Compound & Space group & Functional & Conventional cell volume [Å³] & Number of formula units Z \\
\hline
cubic Fe$_{3}$Nb$_{5}$ & No. 229 & DFT-PBEsol & 235.7 & 2 \\